Calculated properties

With DFT-r2SCAN, we obtain for ilmenite-type MgGeO3 [R-3] a cell volume (hexagonal axes) of 290.9 Å³ and a number of atoms in the cell of 30.
Calculations on K6Na6BiSb3 [Cm] with DFT-PBEsol yield a cell volume of 1130 Å³, a number of atoms in the cell of 32 and a volume per atom of 35.30 Å³.
Calculations on Tb2AlGe3 [Pnma] with DFT-r2SCAN yield a volume of the unit cell (Z = 4) of 507.1 Å³.
With DFT-r2SCAN, we obtain for La4Cu2O [I4/mmm] a unit cell volume (14 atoms) of 357.7 Å³.
Calculations on Ta3C4 [Immm] with BEEF-vdW (remark: doubtful: the cell's symmetry or starting geometry may have kept it from a lower structure) yield a cell volume V (Z = 2) of 147.1 Å³.
Calculations on Zr5InBi3 [P63/mcm] with DFT-r2SCAN yield a volume of the conventional unit cell of 416.3 Å³ and a number of formula units Z of 2.
Calculations on WTaSb2 [P-6m2] with rSCAN yield a unit cell volume of 81.15 Å³ and a number of formula units Z of 1.
Calculations on FeCoPtNi5 [Pmm2] with EAM (force field) yield a conventional cell volume of 89.88 Å³ and a number of formula units Z of 1.
Calculations on orthorhombic Ca2Ge with DFT-r2SCAN yield a unit cell volume (12 atoms) of 334.4 Å³.
With DFT-r2SCAN, we obtain for TiNbC2 [P-3m1] a unit cell volume (Z = 1) of 45.28 Å³.
Calculations on NiGa15Si8Te8 [C2] with r2SCANh yield a unit cell volume of 1605 Å³, a number of formula units Z of 2 and a volume per atom of 25.08 Å³.
With optB88-vdW, we obtain for 1T-PtSe2 a unit cell volume of 64.02 Å³ and a number of formula units Z of 1.